DFT results

According to r²SCAN+rVV10, V2W2SSe7 (P3m1) (remark: another spin order may be lower) has a magnetic moment of 1.97 μB/formula unit. According to r2SCAN meta-GGA, AlB2-type uranium diboride (remark: the magnetic order is undecided) has a magnetic moment of 1.20 μB/formula unit. According to PBEsol+U, MnLi2O2 (P-3m1) (remark: other calculations of this phase find no net moment) has a magnetic moment of 5.0 μB/formula unit. At the DFT (PBEsol) level, Pt2K2B (Fd-3m) shows a magnetic moment of 0.00 μB/formula unit. According to r2SCAN meta-GGA, CrCuPd6 (P4/mmm) (remark: not the ground state) has a magnetic moment of 3.10 μB/formula unit. At the DFT (PBEsol) level, CrGeF4 (C2/c) (remark: not the ground state) shows a magnetic moment of 4.00 μB/formula unit. At the r2SCAN meta-GGA level, Mn2TaB4 (Immm) shows a magnetic moment of 4.64 μB/formula unit. According to r2SCAN meta-GGA, Cu2IrFe (P4mm) (remark: not the ground state) has a magnetic moment of 3.18 μB/formula unit. According to PBE+U, V3CuNa3O8 (P-1) (remark: another spin order may be lower) has a magnetic moment of 5.00 μB/formula unit. At the r²SCANh level, PdCuF4 (Cc) shows a magnetic moment of 0.00 μB/formula unit. At the r2SCAN meta-GGA level, Sn2KRb (C2/c) shows a magnetic moment of 0.00 μB/formula unit. At the HLE16 level, MnAg2SiS3Se (Cm) (remark: another spin order may be lower) shows a magnetic moment of 5.00 μB/formula unit. According to r2SCAN meta-GGA, ZrTi2N3 (P3112) has a magnetic moment of 0.00 μB/formula unit. According to r2SCAN meta-GGA, Al2AgCo (P4/mmm) (remark: other calculations of this phase find no net moment) has a magnetic moment of 0.60 μB/formula unit. At the r2SCAN meta-GGA level, FeHf2P2 (P63/mmc) shows a magnetic moment of 0.00 μB/formula unit. According to DFT-LDA, Ga2AuRh4Fe (P4/mmm) (remark: another spin order may be lower) has a magnetic moment of 3.93 μB/formula unit.